DFT results

CoB [Cmcm] by PET-OMat-S (machine-learned potential) → unit cell volume 62.52 Å³, number of atoms in the cell 8
Hf3TiCN3 [Immm] by GGA-PBEsol → unit cell volume 178.4 Å³, number of atoms in the cell 16, volume per atom 11.15 Å³
Rb3OI [P63/mmc] by GGA-PBEsol → cell volume V (10 atoms) 355.5 Å³, volume per atom 35.55 Å³
Ho2ScIr2Si3 [Cmcm] by r2SCAN meta-GGA → volume of the unit cell 577.9 Å³, number of formula units Z 4
TiFeAs [P-62m] by GGA-PBE → unit cell volume 125.0 Å³, number of formula units Z 3
Ta5Mo3 [P4/mmm] by MACE-MPA-0 (machine-learned potential) → unit cell volume (Z = 1) 137.3 Å³
chalcopyrite-type ZnGeP2 by r2SCAN meta-GGA → conventional cell volume (Z = 4) 318.3 Å³, volume per atom 19.90 Å³
Ti3Sn [I4/mmm] by r2SCAN meta-GGA → cell volume (8 atoms) 143.6 Å³